Computed values

Q: What does r²SCAN+U+rVV10 give for Cl₄Cs₂V (I4/mmm)?
A: The energy above hull is 23 meV/atom and the density is 3.57 g/cm³.

Task: estimate the r²SCAN result for MgZn2F6 (P42/mnm).
Answer: energy above hull 2 meV/atom, cohesive energy 4.11 eV/atom and density 4.39 g/cm³

Q: What does r²SCAN+rVV10 give for PaSe₄Sr₂ (Pbam)?
A: The energy above hull is 20 meV/atom, the cohesive energy is 5.14 eV/atom, the density is 5.64 g/cm³ and the formation energy with spin-orbit coupling is -2.054 eV/atom.

Q: What does r²SCAN give for H₅MnZn₂ (Imm2)?
A: The energy above hull is 52 meV/atom, the cohesive energy is 2.22 eV/atom and the density is 4.99 g/cm³.